First-principles data

| formula | symmetry | case | theory | remark | result |
|---|---|---|---|---|---|
| Sc₄MgZnGa₂ | R3̄m | - | DFT-r2SCAN | - | quadrupole coupling size (Zn) 3.38 MHz; highest NQR line (Zn) 1.01 MHz; field gradient Vzz (Ga) 0.57 ×10²¹ V/m²; field gradient's asymmetry (Ga) 0.00; quadrupole coupling size (Ga) 2.37 MHz; highest NQR line (Ga) 1.18 MHz |
| Ca2Ge2As3P | C2 | (11-1) surface | DFT-r2SCAN | - | surface energy 0.56 J/m2 |
| tetragonal BaHfN₂ (001) with a cubic InP (100) overlayer | - | - | r2SCAN+rVV10 with HSE06 band edges | - | valence offset (film less substrate) 0.210 eV; conduction offset (film less substrate) -0.551 eV |
| KCa₂PuBr₈ | P2/m | - | r2SCAN+rVV10 shifted to the HSE06 gap | - | onset of direct absorption at 1 per μm 4.67 eV; calculated onset above band gap 1.26 eV; onset of direct absorption at 10 per μm 5.87 eV; direct absorption at 589 nm 0.00 per μm; efficiency of an ideal solar cell 0.5 μm thick by direct absorption 0.1 % |
| La₂YRh₄Ga₃ | P4̄m2 | - | DFT-r2SCAN | - | interband ε2 (0.5 eV) 62; interband ε2 (0.75 eV) 25; interband ε2 (1 eV) 28; interband ε2 (1.25 eV) 27; interband ε2 (1.5 eV) 24; interband ε2 (2 eV) 21 |
| CsH₃P₂O₇·H₂O | P1̄ | - | DFT-r2SCAN | - | bulk modulus 20 GPa |
| LiHfON | P4/mmm | - | DFT-r2SCAN | - | hole mass (in the ab plane) 0.16 m_e; hole mass (along c) 1.8 m_e |
| InGa2BSb3P | Cm | +1% biaxial strain in the (010) plane | PET-OMat-S (machine-learned potential) | without LO-TO splitting | highest zone-center phonon frequency 553 cm-1 |
| SrCdNBr | R-3m | - | r2SCAN+D3(BJ) | doubtful: it includes the strain energy of another functional's geometry | formation energy -0.96 eV/atom |
| β-W-type Nb₃In (100) | - | - | DFT-r2SCAN | - | surface energy 1.98 J/m2 |
| La4ScTe7 | Cm | - | r2SCAN+rVV10 | - | band centre from the Fermi level (filled shells, Te 5s) -11.65 eV; electrons per atom (filled shells, Te 5p) 4.5; band centre from the Fermi level (filled shells, Te 5p) -3.29 eV |
| C2/m Ti8Se3(001) on Fm-3m Cu(111), fit 3 | - | - | r2SCAN+rVV10 | - | work of separation 2.80 J/m²; shortest distance across 2.38 Å; contact potential -1.18 eV |
| Cu₄LiAl | C2/m | - | DFT-PBEsol | - | volume 11.9 Å³/atom |
| La3WO6(BO3) | P63 | electrons | HSE06 + SOC | - | highest power factor over relaxation time (300 K) 5.7 ×10¹⁰ W/(m K² s); highest power factor over relaxation time (600 K) 8.1 ×10¹⁰ W/(m K² s); highest power factor over relaxation time (900 K) 8.0 ×10¹⁰ W/(m K² s) |
| ScFeC₂ | P6₃/mmc | - | DFT-r2SCAN | - | largest atomic moment 2.33 μB; magnetisation 0.68 T; size of the spin polarisation at Fermi level 34 %; lead of parallel spins over the best other order 23 meV per magnetic atom |
| MgCrMn₂B₄ | Pmmm | - | SevenNet-0 (machine-learned potential) | - | lowest optical phonon at the zone centre (negative if imaginary) 127.7 cm⁻¹ |